formula & space group & case & theory & remark & result & experiment \\
\hline
Cu5ZnP & P4/mmm & - & r2SCAN & - & unscreened plasma energy of free electrons 6.66 eV; least unscreened plasma energy over polarisations 6.59 eV; lowest plasmon 15.34 eV; plasmonic quality −ε1/ε2 at 633 nm 0.94; sunlight absorbed by an opaque piece 32 %; daylight through a 10 nm film 40 % & - \\
Ta3Pd & Cmmm & - & r2SCAN & - & states at Fermi level with spin-orbit coupling 0.94 per eV per atom & - \\
Hf3TiO8 & P-1 & oxygen vacancy (V_O), Wyckoff position 2i (0.43, 0.66, 0.92) & r²SCAN with HSE06 band edges & further charges may be stable & unpaired electrons (charge +2) 0.00; unpaired electrons (charge +1) 1 & - \\
La2SnGe2 & P4/mbm & - & r2SCAN & - & bulk modulus 65 GPa & - \\
Ti3Nb2 & I4/mmm & (001) surface, 14.5 Å film & PET-MAD-S 1.6 (machine-learned potential) & - & surface energy 1.78 J/m2 & - \\
In3Ga2P2Sb3 & C2 & Si substituting for Ga, 1 in 6 & r2SCAN & doubtful & substitution energy 1.55 eV & - \\
Ba2As & I4/mmm & - & r²SCAN+rVV10 & - & mean Bader charge (Ba) 0.96 e; mean Bader charge (As) -1.92 e & - \\
C8H16Cl2O4Pu & P-1 & - & r²SCAN+rVV10 & - & nearest neighbours (H–C) 1.09 Å; nearest neighbours (C–O) 1.44 Å; nearest neighbours (Pu–O) 1.74 Å; nearest neighbours (Pu–Cl) 2.67 Å; nearest neighbours (H–Cl) 2.69 Å & - \\
Li2TiGeO5 & P4/nmm & - & revPBE+D3 & - & energy of formation -2.31 eV/atom & - \\
Sr2Pd5Au12 & R-3m & - & r2SCAN & - & bulk modulus 123 GPa & - \\
GdLa2O4Cl & P4/mmm & - & SOGGA & - & mean electron mass 0.59 m_e & - \\
Mg2Pd5Au & I4/mmm & - & r2SCAN & - & states at the Fermi level per eV per atom of its element (Pd 4d) 0.93; states at the Fermi level per eV per atom of its element (Au 5d) 0.23 & - \\
anorpiment (arsenious sulfide) & P-1 & arsenic-on-sulfur antisite (As_S), Wyckoff position 2i (0.5, 0.12, 0.76) & r²SCAN+rVV10 with HSE06 band edges & - & transition level above valence band (+1/0) 0.76 eV; transition level below conduction band (+1/0) 1.88 eV; transition level above valence band (0/-1) 1.43 eV; transition level below conduction band (0/-1) 1.21 eV & - \\
Pd8Ag & - & (100) film, about 8 Å thick ({110} on the underlying cubic axes), with Au for the outermost Pd & r2SCAN & - & work function 5.12 eV & - \\
amorphous lanthanum zirconium titanium oxide (La0.4Zr0.31Ti0.29O1.8) & - & - & r²SCAN+rVV10 & a learned potential made the glass & electronic dielectric constant 4.65; static dielectric constant 27.9 & - \\
MnFe2MgN & P4/mmm & (001)-plane biaxial strain: +1% & LDA+SOC & - & net moment 0.71 μB/atom & - \\
Ho3NiGe2 & Pnma & - & r2SCAN & - & net moment without 4f moments 0.81 μB per formula unit; magnetisation without 4f moments 0.072 T; spin polarisation at Fermi level percent without 4f moments 2 & - \\
TaFe2Rh & P4/mmm & - & r2SCAN & - & electrons per atom (filled shells, Ta 5d) 4.0; band centre from the Fermi level (filled shells, Ta 5d) -3.24 eV; electrons per atom (filled shells, Fe 3d) 6.7; band centre from the Fermi level (filled shells, Fe 3d) -2.48 eV; electrons per atom (filled shells, Rh 4d) 8.3; band centre from the Fermi level (filled shells, Rh 4d) -3.40 eV & - \\
beta-Si3N4 & P63/m & Mg on Si's site next to P on Si's site & r2SCAN & - & transition level above valence band (0/-1) 0.40 eV; transition level above valence band (-1/-3) 4.28 eV & - \\
Ga7P2N2Sb3 & R3m & - & PBEsol & - & volume 20.8 Å³/atom & - \\
LiClO4·3H2O & P63mc & - & r²SCAN+rVV10 & - & mean Bader charge (Li) 0.91 e; mean Bader charge (H) 0.62 e; mean Bader charge (Cl) 3.32 e; mean Bader charge (O) -1.14 e & - \\
Rb4SrPu3O12 & Im-3m & - & r2SCAN & - & volume 16.4 Å³/atom & - \\
ZrGaSn & Cmcm & - & r2SCAN & - & states at the Fermi level 0.47 per eV per atom & - \\
Hf5Si3B & P63/mcm & - & PBEsol & - & energy of formation -0.84 eV/atom & - \\
GaAl2As3 & Cc & - & HSE06 & - & calculated band gap 2.09 eV & - \\
LiY4Mg3 & Pmmm & start: r²SCAN & G₀W₀@r²SCAN & - & lifetime of electrons at 2 eV by G0W0 3.4 fs; inelastic mean free path of electrons at 2 eV by G0W0 1.1 nm; lifetime of holes at 2 eV by G0W0 1.7 fs; inelastic mean free path of holes at 2 eV by G0W0 0.8 nm; inelastic mean free path of electrons at 5 eV by G0W0 0.3 nm & - \\
La3MnSb & P4mm & - & MACE-MPA-0 (machine-learned potential) & - & volume 28.6 Å³/atom & - \\
marcasite-type ruthenium diarsenide & - & - & r2SCAN & - & energy above hull 0.0 meV/atom; cohesive energy 4.46 eV/atom; density 8.24 g/cm³ & density 8.364 g/cm³ (loellingite, 298 K) \\
HoCdRhO4 & Imma & - & r2SCAN & - & shear modulus 35.5 GPa; Young's modulus 98.0 GPa; Poisson ratio 0.38; density 7.85 g/cm³; hydrostatic bulk modulus 129 GPa; universal anisotropy index 1.4 & - \\
film of tetragonal Zr3GeO8(001) on rock-salt neodymium nitride (100) & - & - & r²SCAN+rVV10 with HSE06 band edges & 4f levels left out & valence offset (film less substrate) -2.86 eV; conduction offset (film less substrate) 2.36 eV & - \\
Hg4Zn4Se3S5 & P1 & - & HSE06 & - & hole mass (harmonic mean over directions) 0.297 m_e; energy of mixing from HgZnS2 and HgZnSe2 in the Pna21 structure 2.163 meV/atom & - \\
Ca2Co3Au & R-3m & - & r²SCAN+rVV10 & - & energy of formation -0.09 eV/atom & - \\